First-principles data

r2SCAN with spin-orbit coupling gives Ba8Bi3C6H6Te3I4F15 [P3] a spin splitting at the top of the valence band with the r2SCAN meta-GGA of 0.000 meV, a r²SCAN linear spin-splitting constant α_VBM of 0.00 eV Å, a relative weight of the Rashba component in the r2SCAN valence-band-edge spin texture of 0.00 %, a r2SCAN spin splitting at the conduction band minimum of 245 meV and a coefficient of the k-linear term in the conduction-band-edge spin splitting calculated with r2SCAN of 2.48 eV Å.